Simulation summary

* NbRuRhPt [Pmmm, no. 47]: PET-OMat-S (machine-learned potential) unit-cell volume 60.44 Å³, number of formula units Z 1, volume per atom 15.11 Å³
* Tl2GeAs2 [Ibam]: r²SCAN+rVV10 unit-cell volume (Z = 4) 548.2 Å³
* Pd4Pt3Zn [C2/m, no. 12]: DFT-r2SCAN unit-cell volume 237.8 Å³, number of formula units Z 2
* Mg2Sc2MnS6 [C2/m, no. 12]: DFT-PBEsol unit-cell volume 412.8 Å³, number of atoms in the cell 22
* V3CSe [Cmcm, no. 63]: DFT-r2SCAN unit-cell volume (20 atoms) 251.8 Å³
* Pt3Zn [Cmmm, no. 65]: DFT-PBEsol unit-cell volume 116.5 Å³, number of atoms in the cell 8, volume per atom 14.57 Å³
* rock-salt ScSe [Fm-3m]: DFT-PBEsol unit-cell volume 157.0 Å³, number of atoms in the cell 8, volume per atom 19.63 Å³
* ordered Ba0.5Sr0.5HfO3 [P4/mmm, no. 123]: PBE+D3(BJ)-ATM unit-cell volume (10 atoms) 143.8 Å³, volume per atom 14.38 Å³
* KSnBi [P63mc, no. 186]: r²SCAN+rVV10 unit-cell volume (6 atoms) 226.5 Å³
* Ca2MgTeO6 [C2/m, no. 12]: DFT-r2SCAN unit-cell volume (Z = 2) 234.2 Å³
* TaSiAs [P4/nmm, no. 129]: r²SCAN+rVV10 unit-cell volume 95.82 Å³, number of atoms in the cell 6
* Ni3Cr2F12 [R-3, no. 148]: DFT-PBE unit-cell volume (hexagonal axes) 597.2 Å³, number of atoms in the cell 51